Calculated properties

SrPdSn (space group No. 62) was studied in r2SCAN, where its Fermi-level DOS including spin-orbit effects equals 0.39 per eV per atom.